{"compound": "In2Al2Si3O10", "space_group": "Fdd2, #43", "method": "DFT (r2SCAN)", "net moment [μB per atom]": 0.00}
{"compound": "K2PtH4", "space_group": "P4_2/mnm, #136", "method": "r2SCAN+rVV10", "change of the mean refractive index with pressure [10⁻³ per GPa]": 21.53, "largest stress-optic coefficient [per TPa]": 7.1, "largest acousto-optic figure of merit for longitudinal sound [10⁻¹⁵ s³/kg]": 12.48, "largest Brillouin figure n⁷p²/ρv [10⁻⁹ m² s/kg]": 113.8}
{"compound": "NbWS4", "space_group": "Pmma, #51", "system": "2D form, thickness 1 layer", "method": "optB88-vdW", "cleavage energy [J/m²]": 0.46}
{"compound": "Li2TaNbO6", "space_group": "R3, #146", "method": "DFT-PBE", "energy of formation [eV per atom]": -2.61}